When W3MnB2C (#63) is calculated with DFT-PBE (remark: another spin order may be lower), the magnetic moment is 1.01 μB per formula unit.